orthorhombic K4Ag2AsP (Amm2, orthorhombic) by DFT-PBE => volume of the conventional unit cell 479.9 Å³, number of formula units Z 2, volume per atom 30.00 Å³
trigonal HgZn3S2Se2 (P3m1, trigonal) by Stillinger-Weber (force field) => volume of the conventional unit cell 181.4 Å³, number of formula units Z 1
trigonal TbScSe2 (P-3m1, trigonal) by DFT (r2SCAN) => volume of the conventional unit cell (4 atoms) 90.08 Å³
Bi8Ga16WS31 (P1) by r²SCANh => unit cell volume 1379 Å³, number of formula units Z 1, volume per atom 24.62 Å³
tetragonal BaTiO3 (P4mm) by PET-OMAD-S (machine-learned potential) => volume of the conventional unit cell (Z = 1) 63.68 Å³
trigonal TaVCSe2 (P3m1, trigonal) by DFT (LDA) => cell volume 76.18 Å³, number of atoms in the cell 5, volume per atom 15.24 Å³
tetragonal BaLa2Mn6Si6 (I4/mmm, tetragonal) by DFT (r2SCAN) => unit-cell volume (Z = 2) 585.0 Å³
W2MoS5Te (P3m1) by r²SCAN+D3(BJ) => unit-cell volume (Z = 1) 171.4 Å³
orthorhombic GaVS4 (Pnc2, orthorhombic) by PET-OMAD-S (machine-learned potential) => volume of the conventional unit cell 205.2 Å³, number of formula units Z 2
monoclinic Na6S2HCl (C2, monoclinic) by DFT-PBEsol => unit cell volume 508.6 Å³, number of formula units Z 2
hexagonal CsBaCO3F (P-6m2, hexagonal) by hybrid DFT (HSE06) => unit cell volume (Z = 1) 140.0 Å³
rhombohedral SbGaPAs (R3m, rhombohedral) by DFT (r2SCAN) => unit cell volume (hexagonal axes, Z = 6) 678.5 Å³, volume per atom 28.27 Å³